First-principles data

Q: What does r²SCAN give for Tl3Sb (thallium antimonide) [Pm-3m, cubic]?
A: The magnetic moment is 0.00 μB per formula unit.

Task: estimate the r2SCAN+rVV10 result for CaRh(OH)Te2 [R3m].
Answer: magnetic moment 0.00 μB per formula unit

Q: What does r²SCAN give for Ho2CrO6 (holmium chromium oxide) [C2/c, monoclinic] (remark: 4f moments left out)?
A: The magnetic moment is 0.00 μB per formula unit.

Task: estimate the HSE06 result for CoC4N2H4F2 [Cmmm, orthorhombic] (remark: not the ground state).
Answer: magnetic moment 3.00 μB per formula unit